Conduction electrons in rhombohedral Ca2NBr in R-3m was studied in HSE06 with spin–orbit coupling, where its Seebeck coefficient at 900 K (doping 1e+18 per cm³) equals -677 μV/K, its Seebeck coefficient at 900 K (doping 1e+19 per cm³) equals -479 μV/K, its Seebeck coefficient at 900 K (doping 1e+20 per cm³) equals -284 μV/K and its Seebeck coefficient at 900 K (doping 1e+21 per cm³) equals -116 μV/K.
orthorhombic Cs2SiSb2 in Ibam was studied in the RPA on formation and cohesion (on r2SCAN's orbitals), where its formation energy by the RPA equals -0.43 eV per atom.
MgSi2 in P42/mnm was studied in r2SCAN+rVV10, where its density of states within about 0.2 eV of the Fermi level equals 0.327 states/eV per atom.
BeO in F-43m was studied in DFT (r2SCAN), where its isochoric specific heat at 298 K equals 0.993 J/(g K).
Within hybrid DFT (HSE06), cubic LiScC in F-43m is found to have a computed least direct gap of 1.71 eV and a computed band gap with spin-orbit coupling of 1.70 eV.
A vanadium substitutional on thulium in rhombohedral RbTmO2 in R-3m was studied in r2SCAN with HSE06 band edges, where its zero phonon line (hole capture at charge 0) equals 2.86 eV, its relaxation energy (hole capture at charge 0) equals 1.05 eV, its mean phonon energy (hole capture at charge 0) equals 55 meV, its lower bound on the Huang Rhys factor (hole capture at charge 0) equals 18.9, its classical barrier to nonradiative capture (hole capture at charge 0) equals 0.78 eV and its emission peak if radiative (hole capture at charge 0) equals 1.81 eV.
tetragonal Zr2Ti5NbCo2 in P4/mbm was studied in DFT (r2SCAN), where its reflectance (450 nm) equals 55 %, its reflectance (550 nm) equals 58 %, its reflectance (633 nm) equals 61 % and its reflectance (650 nm) equals 61 %.
Within DFT (r2SCAN), Sr2TmRuO6 in P21/c is found to have an electrons per atom (filled shells, Tm 5d) of 1.3, a band centre from the valence band top (filled shells, Tm 5d) of -3.14 eV, an electrons per atom (filled shells, Ru 4d) of 5.5, a band centre from the valence band top (filled shells, Ru 4d) of -4.22 eV, an electrons per atom (filled shells, O 2p) of 5.0 and a band centre from the valence band top (filled shells, O 2p) of -2.57 eV.
Within r2SCAN with spin–orbit coupling, orthorhombic KCaCl3 in Cmcm is found to have a valence spin splitting of 0.00 meV, a valence spin splitting coefficient α of 0.00 eV Å, a conduction spin splitting of 0.00 meV and a conduction spin splitting coefficient α of 0.00 eV Å.
Within r2SCAN+U, monoclinic HfVO4 in C2/m is found to have a density of 6.25 g/cm³ and an energy above competing phases of 48 meV/atom.
Within hybrid DFT (HSE06), a V(Si) center in monoclinic ordered BeSiAs1.5P0.5 in C2 (remark: further charges may be stable) is found to have a transition level above valence band (+2/+1) of 0.11 eV, a transition level below conduction band (+2/+1) of 1.49 eV, a transition level above valence band (+1/0) of 0.61 eV, a transition level below conduction band (+1/0) of 0.99 eV, a transition level above valence band (0/-2) of 1.54 eV and a transition level below conduction band (0/-2) of 0.06 eV.
C15H12N2O3 in P21 was studied in r2SCAN+rVV10, where its distance to the next valence band equals 0.00 eV.